First-principles data

HSE06+D3 predicts that monoclinic SbF$_{3}$ in C2/c has a cell volume V of 537.0 Å³ and a number of atoms in the cell of 32. r2SCAN+rVV10 predicts that orthorhombic La$_{4}$SnSbO in Cmcm has a cell volume V of 816.8 Å³ and a number of formula units Z of 4. PBE predicts that alpha-CdCrO$_{4}$ has a conventional cell volume (Z = 4) of 362.4 Å³. PBE gives PbCaSb4O12 in P-31m a conventional cell volume (Z = 1) of 271.4 Å³. vdW-DF-cx predicts that alpha-PbO2-type SnO$_{2}$ in Pbcn has a unit cell volume of 144.2 Å³ and a number of formula units Z of 4. r2SCAN+D3(BJ)-ATM predicts that GaAl2B2N5 in Cm has a unit cell volume of 171.9 Å³ and a number of formula units Z of 2. MACE-MPA-0 (machine-learned potential) gives rhombohedral In$_{4}$N$_{2}$PAs in R3m a unit cell volume (hexagonal axes, 24 atoms) of 510.0 Å³ and a volume per atom of 21.25 Å³. SevenNet-l3i5+D3(BJ) (machine-learned potential) gives BiSbO4 in P21/c a unit-cell volume of 354.5 Å³ and a number of atoms in the cell of 24. rev-vdW-DF2 gives orthorhombic Sb$_{3}$GaN$_{2}$As$_{2}$ in Cmm2 a cell volume V of 364.7 Å³ and a number of atoms in the cell of 16. r2SCAN+rVV10 predicts that cubic Zr$_{3}$Cd in Pm$\bar{3}$m has a unit-cell volume (Z = 1) of 87.16 Å³. r2SCAN+rVV10 predicts that hexagonal Al$_{4}$AsP$_{3}$ in P6$_{3}$mc has a unit cell volume of 336.0 Å³ and a number of formula units Z of 2. optB88-vdW gives monoclinic KOH in P2$_{1}$/c a conventional cell volume (12 atoms) of 162.6 Å³. PET-MAD-S 1.6 (machine-learned potential) gives triclinic Rb$_{2}$GeBr$_{3}$Cl$_{2}$I in P1 a volume of the unit cell (18 atoms) of 589.1 Å³. PBE predicts that Nb2CN in Amm2 has a cell volume V (24 atoms) of 269.6 Å³. PBEsol predicts that monoclinic EuScMn$_{4}$P$_{4}$ in P2/m has a volume of the conventional unit cell of 153.8 Å³ and a number of formula units Z of 1. r2SCAN predicts that cubic In$_{2}$Rh$_{2}$O$_{7}$ in Fd$\bar{3}$m has a cell volume V of 984.7 Å³ and a number of atoms in the cell of 88.